Simulation summary

Br6 Ca1 Cs2 Ni1 (P-6m2) was studied in r2SCAN, where its magnetic moment equals 0.00 μB per formula unit.
Within r2SCAN+rVV10, sulphur dichloride (P-42_1m) is found to have a net moment of 0.00 μB/formula unit.
In1 La2 Mn1 O6 (P2_1/c) was studied in r2SCAN+U+rVV10 (remark: the magnetic order is undecided), where its total spin moment per formula unit equals 4.0 μB.
Within PBEsol, C2 Cu1 La1 (Amm2) is found to have a net moment per formula unit of 0.00 μB.
Within r2SCAN, Bi1 O3 Rb1 (Pm-3m) is found to have a total magnetic moment of 0.00 μB/formula unit.
K2Sr3Mn2(P2O7)3 (P21) was studied in r2SCAN+U, where its net magnetic moment equals 0.00 μB/formula unit.
β-cobalt pyroarsenate was studied in r2SCAN+U, where its total spin moment equals 0.00 μB/formula unit.
Within r2SCAN, TiNbN2 (R-3m) is found to have a magnetic moment of 0.00 μB/formula unit.
Ag4 Pd3 (R-3m) was studied in r2SCAN, where its total spin moment equals 0.00 μB per formula unit.
Nb2 Pd1 Te6 (C2/m) was studied in rev-vdW-DF2, where its magnetic moment per formula unit equals 0.00 μB.
Within r2SCAN, Li1 O6 V3 (Cm) is found to have a magnetic moment of 4.0 μB per formula unit.
Within r2SCAN+rVV10, Ag42 Rb5 (P-3) is found to have a magnetic moment of 0.00 μB per formula unit.